DFT results

crystal, space group, functional, result
C14H12O8S4, P-1, PET-OMat-S+D3(BJ) (machine-learned potential), volume of the conventional unit cell (38 atoms) 424.0 Å³; volume per atom 11.16 Å³
BaFe2P2, I4/mmm, DFT-PBE, unit cell volume 179.3 Å³; number of formula units Z 2
WIrO4, P-421m, PET-OMat-S (machine-learned potential), cell volume 138.8 Å³; number of atoms in the cell 12; volume per atom 11.56 Å³
InAl3P2SbAs, Amm2, r²SCAN0, conventional cell volume 384.1 Å³; number of atoms in the cell 16
Nb3Mo, Fm-3m, DFT (r2SCAN), unit-cell volume (Z = 4) 276.3 Å³
LiZrRuSb, F-43m, SCAN+rVV10, conventional cell volume 260.3 Å³; number of formula units Z 4; volume per atom 16.27 Å³
CO2, Cc, DFT (r2SCAN), conventional cell volume (Z = 8) 188.1 Å³
wurtzite InP, -, DFT-PBEsol, volume of the conventional unit cell 101.5 Å³; number of atoms in the cell 4; volume per atom 25.38 Å³
KNaLiAlH6, F-43m, SevenNet-l3i5 (machine-learned potential), conventional cell volume (Z = 4) 442.7 Å³
Na2AlI3, Immm, DFT (LDA), conventional cell volume (12 atoms) 385.2 Å³; volume per atom 32.10 Å³
W, Pm-3n, GFN1-xTB (tight binding), volume of the conventional unit cell 141.7 Å³; number of atoms in the cell 8
Pd5NiTe6, P-3m1, DFT-PBE, cell volume V (12 atoms) 256.7 Å³
TiSi, Fm-3m, MACE-MPA-0 (machine-learned potential), volume of the unit cell (8 atoms) 128.8 Å³; volume per atom 16.11 Å³
PbTb4Te3, Pm-3m, r²SCAN+rVV10, cell volume V 234.9 Å³; number of formula units Z 1
BaLaFeRuO6, P-421m, SevenNet-0 (machine-learned potential), volume of the conventional unit cell 259.7 Å³; number of atoms in the cell 20
α-ZrSi, -, SevenNet-l3i5 (machine-learned potential), conventional cell volume 142.9 Å³; number of atoms in the cell 8
KFe3O6, C2/m, r²SCAN+rVV10, unit cell volume (20 atoms) 279.6 Å³
Na2Sn2S3, C2/c, r²SCAN+rVV10, cell volume 709.8 Å³; number of atoms in the cell 28; volume per atom 25.35 Å³
SrThO3, Pnma, DFT (r2SCAN), unit cell volume (Z = 4) 339.4 Å³
ScPtZn, Cmcm, DFT (r2SCAN), volume of the unit cell 205.2 Å³; number of formula units Z 4
Sr3GaO, Pm-3m, optB88-vdW, unit cell volume 133.8 Å³; number of formula units Z 1
CuAuCrO5, Pna21, r²SCAN+U, unit cell volume (32 atoms) 469.4 Å³
Li2NiMnO4, Imma, DFT (r2SCAN), volume of the unit cell 273.0 Å³; number of formula units Z 4
Pb3CdS2Se2, R3m, PET-OMat-S (machine-learned potential), "volume of the unit cell (hexagonal axes, Z = 3) 644.1 Å³; volume per atom 26.84 Å³"
SrNi2Al9, P6/mmm, WC, volume of the conventional unit cell 209.8 Å³; number of formula units Z 1
monoclinic Cu2GeS3, -, DFT-PBEsol, volume of the conventional unit cell (24 atoms) 430.2 Å³
(H3O)2LiAlF6, P-3m1, r²SCAN+rVV10, cell volume V (Z = 1) 190.2 Å³
ThRh4Si6, P-6m2, DFT (r2SCAN), cell volume (Z = 1) 166.3 Å³
K3NaU2S6, C2/m, r²SCAN+rVV10, volume of the conventional unit cell 626.9 Å³; number of formula units Z 2
CsAuO, I4/mmm, DFT-PBE, cell volume (Z = 8) 680.2 Å³
MoRu2Ni, P-6m2, DFT-PBE, unit cell volume 54.90 Å³; number of formula units Z 1
CuGaTe2, R-3m, DFT-PBEsol, volume of the unit cell (hexagonal axes) 261.9 Å³; number of atoms in the cell 12